Calculations on the (0 0 1) face of Pb$_2$Mg$_3$Na$_2$ (#112) with r2SCAN meta-GGA yield a surface energy σ of 0.4 J/m^2.
Calculations on C$_{10}$H$_6$N$_2$S$_3$ (#4) with r2SCAN+rVV10 yield a m$_e$* along a of 2.2 m_e, an electron effective mass along b of 7.5 m_e and an effective electron mass along c* of 29 m_e.
Calculations on Ga$_3$FeTa$_2$ (#194) with r2SCAN meta-GGA yield a worst-axis resistivity scaling figure of merit ρ$_0$ × λ of 31.0 ×10⁻¹⁶ Ω m².
With r2SCAN meta-GGA, we obtain for Sn$_3$PtBa (#107) an interband ε$_2$ at 3 eV of 14 and an interband ε$_2$ at 5 eV of 6.6.
Calculations on Nb$_2$CuTl$_3$Se$_{12}$ (#14) (cell and ions relaxed in r2SCAN+rVV10) with PBE0 yield a computed direct band gap of 2.34 eV.
Calculations on Co$_2$Lu$_5$B$_6$ (#166) with r2SCAN, from the optical spectrum yield a free-carrier plasma frequency ω$_p$ of 2.05 eV.
Calculations on ZnY$_5$ (#123) with r2SCAN meta-GGA yield a worst-axis resistivity scaling figure of merit ρ$_0$ × λ of 228 ×10⁻¹⁶ Ω m².
With optB88-vdW+U, we obtain for AlCdAuS$_3$ (#8) a volume per atom of 23 Å3/atom.
With r2SCAN meta-GGA, we obtain for Rh2Ga (P63/mmc) a Rh 4d partial density of states at the Fermi level per eV per Rh atom of 0.78, a Ga 4s partial density of states at the Fermi level per eV per Ga atom of 0.041 and a Ga 4p partial density of states at the Fermi level per eV per Ga atom of 0.11.
With r2SCAN+rVV10, we obtain for Sn (100) bonded to Nb$_2$O$_5$ (110) (remark: this method failed a lab check: a work of adhesion's change between two substrates) a separation work of 0.58 J/m^2, an effective work of adhesion min(W$_{sep}$, 2γ_metal) of 0.58 J/m^2 and an equilibrium wetting angle θ$_{eq}$ of 92 °.
Calculations on CaCo2SiB (I4mm) with r2SCAN meta-GGA yield a CIELAB lightness L* of 69, a color coordinate a* of 5, a CIELAB b* (+ yellow, − blue) of 3 and a chroma (C*$_{ab}$) of 6.
With r2SCAN+rVV10, we obtain for the (1 0 -1) face of In$_3$Sc$_2$YSe$_6$ (#12) (outermost layer 2 Se, subsurface Se) a surface energy σ of 0.5 J/m^2.
With r2SCAN+U, we obtain for Mo$_2$O$_{13}$P$_3$ (#2) a number of 4d electrons per molybdenum atom in filled states of 3.4, a barycentre of the filled part of the Mo 4d band referenced to the valence band edge E$_v$ of -5.36 eV, a number of 3p electrons per phosphorus atom in filled states of 1.0, a barycentre of the filled part of the P 3p band referenced to the valence band edge E$_v$ of -6.66 eV, a number of 2p electrons per oxygen atom in filled states of 4.9 and a barycentre of the filled part of the O 2p band referenced to the valence band edge E$_v$ of -4.26 eV.
Calculations on GaLi$_2$F$_5$ (#123) with PBEsol+D3(BJ) (remark: doubtful) yield a harmonic mean of the directional hole effective masses of 2.595 m_e.
Calculations on In3GaAl2As6 (Cm) (+2.4% biaxial strain in the (001) plane) with r2SCAN meta-GGA yield a m$_e$* of 0.05 m_e.
With SCAN, we obtain for RbAlPH (P63mc) (+3% biaxial strain in the (0001) plane, other dimensions held) a ΔE vs. the undeformed cell of 13.82 meV/atom and a mean in-plane stress σ$_∥$ (positive = tensile) of 3.296 GPa.
Calculations on C$_2$H$_{18}$MnN$_2$O$_{12}$S$_2$ (#2) with r2SCAN+U+rVV10 yield a net magnetic moment μ of 0.1 μ_B/atom.
Calculations on sinkankasite MnAl(HPO$_4$)$_2$(OH)·6H$_2$O with r2SCAN+U+rVV10 yield a Mn-site V$_{zz}$ of -3.34 ×10²¹ V/m², a (V$_{xx}$ − V$_{yy}$)/V$_{zz}$ at the Mn site of 0.60, a magnitude of C$_Q$(Mn) of 26.6 MHz and a highest-frequency Mn NQR line of 7.52 MHz.
Calculations on SnCdPb$_2$Cl$_8$ (#10) with r2SCAN shifted to the HSE06 gap+SOC yield a refractive index (589 nm, 30° from c) of 2.14, a refractive index n at 30° from [100] (λ = 589 nm) of 2.16 and a refractive index along the b axis at 589 nm of 2.16.
Calculations on Mo$_2$MnMgO$_8$ (#3) ((010) in-plane biaxial strain of +0.5%) with DFT (PBEsol) yield a net magnetic moment μ of 0.4 μ_B/atom.
With r2SCAN meta-GGA, we obtain for BeTlCsF$_4$ (#11) a m*$_{DOS}$ (electrons) of 1.4 m_e, a conduction band effective density of states N$_c$ at 300 K of 4.4e+19 cm^-3, an energy separation between the two lowest conduction bands of 0.42 eV, a m$_h$ of 2.7 m_e, a m$_h$* (DOS) of 7.3 m_e and an effective density of states in the valence band at 300 K of 5e+20 cm^-3.
With r2SCAN shifted to the HSE06 gap, we obtain for PuTlCsO$_4$ (#74) a computed absorption onset relative to the band gap of 0.07 eV, a photon energy at which the direct absorption coefficient reaches 10 μm⁻¹ of 2.46 eV, a direct-transition absorption coefficient α(589 nm) of 0.00 per μm and a limiting efficiency of a 0.5-micrometre-thick solar cell based on the direct absorption spectrum of 11.8 %.
With r2SCAN meta-GGA, we obtain for In$_5$ZnLa$_6$ (#65) a Zn-site V$_{zz}$ of 0.55 ×10²¹ V/m², a (V$_{xx}$ − V$_{yy}$)/V$_{zz}$ at the Zn site of 0.24, a magnitude of C$_Q$(Zn) of 1.61 MHz and a highest-frequency Zn NQR line of 0.478 MHz.
With r2SCAN+U, we obtain for Ge$_2$VO$_6$ (#14) a mean Bader basin volume V$_{Bader}$ of Ge of 7.4 Å^3, a mean Bader basin volume V$_{Bader}$ of V of 7.1 Å^3 and a mean Bader basin volume V$_{Bader}$ of O of 14.9 Å^3.